First-principles data

BaTiSi3O9 (P-6c2, no. 188) / DFT-r2SCAN / entropy of lattice vibrations at 50 K: 18 J/(mol K) / entropy of lattice vibrations at 100 K: 60 J/(mol K) / entropy of lattice vibrations at 200 K: 151 J/(mol K) / entropy of lattice vibrations at 298 K: 231 J/(mol K) / entropy of lattice vibrations at 600 K: 420 J/(mol K) / entropy of lattice vibrations at 1000 K: 582 J/(mol K)
Ca4MnO5 (I4/m, no. 87) / r2SCAN+U / entropy of lattice vibrations at 50 K: 8 J/(mol K) / entropy of lattice vibrations at 100 K: 43 J/(mol K) / entropy of lattice vibrations at 200 K: 134 J/(mol K) / entropy of lattice vibrations at 298 K: 212 J/(mol K) / entropy of lattice vibrations at 600 K: 370 J/(mol K) / entropy of lattice vibrations at 1000 K: 494 J/(mol K)
ZrF4 (P21/c, no. 14) / DFT-r2SCAN / entropy of lattice vibrations at 50 K: 4.5 J/(mol K) / entropy of lattice vibrations at 100 K: 22.5 J/(mol K) / entropy of lattice vibrations at 200 K: 66.0 J/(mol K) / entropy of lattice vibrations at 298 K: 103.5 J/(mol K) / entropy of lattice vibrations at 600 K: 182.0 J/(mol K) / entropy of lattice vibrations at 1000 K: 243.5 J/(mol K); vs experimental value: ZrF4 (β, monoclinic, C2/c): standard entropy 25 cal/(mol K) (single crystal, 298.15 K)
Ti8C5 (R-3m) / DFT-r2SCAN / entropy of lattice vibrations at 50 K: 4 J/(mol K) / entropy of lattice vibrations at 100 K: 30 J/(mol K) / entropy of lattice vibrations at 200 K: 116 J/(mol K) / entropy of lattice vibrations at 298 K: 199 J/(mol K) / entropy of lattice vibrations at 600 K: 390 J/(mol K) / entropy of lattice vibrations at 1000 K: 546 J/(mol K)
NiP2O7 (P21) / r2SCAN+U / entropy of lattice vibrations at 100 K: 27 J/(mol K) / entropy of lattice vibrations at 200 K: 82 J/(mol K) / entropy of lattice vibrations at 298 K: 135 J/(mol K) / entropy of lattice vibrations at 600 K: 265 J/(mol K) / entropy of lattice vibrations at 1000 K: 380 J/(mol K)
Ca3Lu4O9 (R3) / DFT-r2SCAN / entropy of lattice vibrations at 50 K: 27 J/(mol K) / entropy of lattice vibrations at 100 K: 101 J/(mol K) / entropy of lattice vibrations at 200 K: 250 J/(mol K) / entropy of lattice vibrations at 298 K: 371 J/(mol K) / entropy of lattice vibrations at 600 K: 622 J/(mol K) / entropy of lattice vibrations at 1000 K: 819 J/(mol K)
Zr2NiRuBi2 (I-42d, no. 122) / DFT-r2SCAN / entropy of lattice vibrations at 50 K: 21.6 J/(mol K) / entropy of lattice vibrations at 100 K: 72.6 J/(mol K) / entropy of lattice vibrations at 200 K: 156.0 J/(mol K) / entropy of lattice vibrations at 298 K: 211.8 J/(mol K) / entropy of lattice vibrations at 600 K: 313.8 J/(mol K) / entropy of lattice vibrations at 1000 K: 389.4 J/(mol K)
Sr5As4 (Cmce, no. 64) / r2SCAN+rVV10 / entropy of lattice vibrations at 50 K: 50.4 J/(mol K) / entropy of lattice vibrations at 100 K: 147.6 J/(mol K) / entropy of lattice vibrations at 200 K: 283.5 J/(mol K) / entropy of lattice vibrations at 298 K: 369.0 J/(mol K) / entropy of lattice vibrations at 600 K: 523.8 J/(mol K) / entropy of lattice vibrations at 1000 K: 638.1 J/(mol K)